{"compound": "La3Y", "space_group": "R-3m, No. 166", "method": "r2SCAN meta-GGA", "theoretical VBM–CBM gap [eV]": 0.00, "experiment": "La0.75Y0.25 (alloy, dhcp, P63/mmc): band gap = 0 eV (a metal, no gap)"}
{"compound": "Zr4Ir2N", "space_group": "Fd-3m, No. 227", "method": "G0W0 from r²SCAN", "excited-electron lifetime at 2 eV from one-shot GW [fs]": 5.2, "electron inelastic mean free path λ at 2 eV in the G0W0 approximation [nm]": 2.0, "electron inelastic mean free path λ at 5 eV in the G0W0 approximation [nm]": 0.3, "hot-hole lifetime at 2 eV (G0W0) [fs]": 6.5, "inelastic scattering length of holes at 2 eV in the G0W0 approximation [nm]": 1.3}
{"compound": "BiHgO2Cl", "space_group": "P21/m, No. 11", "method": "HSE06 hybrid DFT", "theoretical VBM–CBM gap [eV]": 3.10}
{"compound": "Li2BiSbSe4", "space_group": "P2/m, No. 10", "method": "HSE06 hybrid DFT", "theoretical VBM–CBM gap [eV]": 1.28}
{"compound": "titania-II", "space_group": "Pbcn, No. 60", "method": "r2SCAN meta-GGA", "density of states effective mass for electrons [m_e]": 7.7, "N_c at 300 K [cm⁻³]": 5.3e+20, "energy distance from the lowest conduction band to the next [eV]": 0.00, "effective mass (holes) [m_e]": 1.6, "m_dh* [m_e]": 3.0, "valence band effective density of states N_v at 300 K [cm⁻³]": 1.3e+20, "experiment": "TiO2 (anatase, I41/amd): hole mass = 0.8 m_e"}
{"compound": "zinc(II) selenide", "space_group": "R3m, No. 160", "method": "r2SCAN meta-GGA", "remark": "signs depend on the cell's orientation", "second-order non-linear optical coefficient d33 [pm/V]": 25.3, "second-order non-linear optical coefficient d31 [pm/V]": -10.9, "second-order non-linear optical coefficient d22 [pm/V]": 6.14}
{"compound": "Ba3SrTa2O9", "space_group": "P63/mmc, No. 194", "method": "r2SCAN meta-GGA", "remark": "has imaginary modes", "high-frequency dielectric constant": 3.70, "refractive index (RI)": 1.92, "n_max − n_min": 0.083, "reflectivity below the band gap": 0.100, "optical polarizability [Å³ per formula unit]": 28.2, "highest LO frequency of the IR-active modes [cm^-1]": 833}
{"compound": "Ti5Nb5As6", "space_group": "Amm2, No. 38", "method": "r2SCAN meta-GGA", "real permittivity ε′ at 633 nm": -1.2, "imaginary part of the dielectric constant at a wavelength of 633 nm": 25}
{"compound": "B2 cobalt aluminide", "system": "Ni atom occupying a Co lattice site, substituted fraction x = 1/16", "method": "r2SCAN meta-GGA", "ΔE_sub [eV]": -0.01}
{"compound": "InGa2P3", "space_group": "P3m1", "system": "-1.6% biaxial strain in the (0001) plane", "method": "DFT-LDA", "elastic strain energy [meV atom⁻¹]": 6.312, "mean in-plane normal stress in the tension-positive convention [GPa]": -2.984}
{"compound": "FrTl5Br6", "space_group": "C2/m, No. 12", "method": "r²SCAN+rVV10", "energy above the ground-state hull [meV atom⁻¹]": 45, "density ρ [g/cm^3]": 6.30, "SOC-corrected formation energy [eV atom⁻¹]": -1.011}
{"compound": "K4Ag2SbBi", "space_group": "Amm2, No. 38", "method": "r2SCAN meta-GGA", "cell volume per atom [Å³/atom]": 35.0}
{"compound": "HfVTi2S8", "space_group": "P3m1, No. 156", "method": "r²SCAN+rVV10", "remark": "doubtful: two programs disagree under rVV10", "lattice constant c [Å]": 22.98}
{"compound": "Eu4ZrN4", "space_group": "C2/c", "system": "(010) surface", "method": "r2SCAN meta-GGA", "workfunction [eV]": 2.28}
{"compound": "Hg2GeSe4", "space_group": "I-4, No. 82", "system": "(103) face", "method": "r²SCAN+rVV10", "surface energy σ [J m⁻²]": 0.48}
{"compound": "Pt2RhAl3", "space_group": "P4/mmm, No. 123", "method": "BEEF-vdW", "cell volume per atom [Å³/atom]": 14.5}